With r2SCAN meta-GGA, we obtain for KYSiS<sub>4</sub> (space group P2<sub>1</sub>) a unit cell volume of 347.8 Å³ and a number of formula units Z of 2.

Calculations on WMoTe4 (space group P-3m1) with rev-vdW-DF2 yield a conventional cell volume of 304.9 Å³ and a number of formula units Z of 2.

With r2SCAN meta-GGA, we obtain for Nb<sub>2</sub>B (space group I4/mcm) a unit cell volume (Z = 4) of 164.9 Å³.

Calculations on Sr<sub>2</sub>OBr<sub>2</sub> (space group Cmmm) with SevenNet-0 (machine-learned potential) yield a conventional cell volume (10 atoms) of 275.3 Å³ and a volume per atom of 27.53 Å³.

With DFT (PBEsol), we obtain for SiSn (space group Iba2) a unit-cell volume of 386.1 Å³, a number of formula units Z of 8 and a volume per atom of 24.13 Å³.

Calculations on LiTaWO<sub>6</sub> (space group Immm) with r2SCAN meta-GGA yield a cell volume V of 234.5 Å³ and a number of atoms in the cell of 18.

With r2SCAN meta-GGA, we obtain for BaCo<sub>2</sub>Ga<sub>6</sub>Al<sub>3</sub> (space group P6/mmm) a volume of the conventional unit cell (Z = 1) of 207.6 Å³ and a volume per atom of 17.30 Å³.

With DFT (PBE), we obtain for Gd2O3 (space group Fddd) a cell volume of 1402 Å³, a number of formula units Z of 16 and a volume per atom of 17.52 Å³.

With rVV10, we obtain for La<sub>4</sub>TeSe<sub>3</sub>At<sub>4</sub> (space group Cm) a volume of the unit cell of 969.7 Å³ and a number of formula units Z of 2.

With r2SCAN meta-GGA, we obtain for Zr3RuO (space group Cmcm) a cell volume V (20 atoms) of 335.8 Å³.

Calculations on KLaRhH<sub>6</sub> (space group Pmmm) with r2SCAN+rVV10 yield a volume of the conventional unit cell of 106.9 Å³ and a number of atoms in the cell of 9.

With DFT (PBEsol), we obtain for SrMg<sub>2</sub>F<sub>6</sub> (space group P-31m) a unit cell volume of 122.4 Å³, a number of atoms in the cell of 9 and a volume per atom of 13.60 Å³.

With r2SCAN meta-GGA, we obtain for CuScS2 (space group P21/m) a unit-cell volume of 150.6 Å³, a number of atoms in the cell of 8 and a volume per atom of 18.83 Å³.

With rev-vdW-DF2, we obtain for MgO (space group P4/mmm) a unit-cell volume (Z = 1) of 32.14 Å³.

Calculations on ScCo<sub>4</sub>Ag (space group F-43m) with r2SCAN meta-GGA yield a unit-cell volume (24 atoms) of 320.9 Å³.

Calculations on RbBrF<sub>2</sub> (space group P6<sub>3</sub>/mmc) with DFT-LDA yield a cell volume V (Z = 2) of 195.8 Å³.

With DFT-LDA, we obtain for AlN a unit-cell volume (4 atoms) of 40.85 Å³.

Calculations on hexagonal GeO<sub>2</sub> with vdW-DF-cx yield a cell volume (9 atoms) of 120.9 Å³.

Calculations on FeSn<sub>4</sub> (space group P4/mcc) with r2SCAN meta-GGA (remark: doubtful) yield a unit cell volume (Z = 2) of 226.6 Å³.

Calculations on ordered W<sub>0.25</sub>Mo<sub>0.75</sub>S<sub>2</sub> (space group P6<sub>3</sub>/mmc) with PBE+D3(BJ) yield a unit cell volume (24 atoms) of 415.4 Å³.

Calculations on PtBiTe (space group P2<sub>1</sub>3) with MACE-MPA-0 (machine-learned potential) yield a unit cell volume (Z = 4) of 310.8 Å³.

Calculations on Mn<sub>2</sub>Ga<sub>2</sub>S<sub>5</sub> (space group P6<sub>3</sub>/mmc) with rev-vdW-DF2 (remark: not the ground state) yield a volume of the conventional unit cell (18 atoms) of 345.8 Å³ and a volume per atom of 19.21 Å³.

Calculations on NaH<sub>2</sub>Se(SeH) (space group P2<sub>1</sub>) with r2SCAN meta-GGA yield a unit cell volume (12 atoms) of 237.2 Å³.

Calculations on Zn2B2O5 (space group Imm2) with r2SCAN meta-GGA yield a volume of the conventional unit cell (Z = 2) of 185.0 Å³.

Calculations on NiGe6 (space group R-3m) with r2SCAN meta-GGA yield a volume of the conventional unit cell (hexagonal axes) of 845.9 Å³ and a number of atoms in the cell of 42.

With MS-B86bl, we obtain for Mg<sub>2</sub>Pt<sub>9</sub>Ru (space group P4/mmm) a unit-cell volume (Z = 1) of 177.7 Å³.

With rev-vdW-DF2, we obtain for CuAsTe (space group Pnma) a cell volume of 300.1 Å³ and a number of formula units Z of 4.

Calculations on Li<sub>4</sub>NdPt<sub>4</sub> (space group I4/m) with r2SCAN meta-GGA yield a volume of the unit cell (Z = 2) of 280.4 Å³ and a volume per atom of 15.58 Å³.

With r2SCAN meta-GGA, we obtain for SrLaTa<sub>2</sub>O<sub>3</sub>N<sub>3</sub> (space group P1) a cell volume of 264.4 Å³ and a number of formula units Z of 2.

With r2SCAN meta-GGA, we obtain for BaSrYTaO<sub>6</sub> (space group Pc) a cell volume V (20 atoms) of 292.2 Å³ and a volume per atom of 14.61 Å³.

With r2SCAN meta-GGA, we obtain for SnSTe (space group F-43m) a cell volume V of 1408 Å³ and a number of formula units Z of 16.

Calculations on Ba3SrPb2O8 (space group Amm2) with DFT (PBEsol) yield a cell volume V of 480.1 Å³ and a number of atoms in the cell of 28.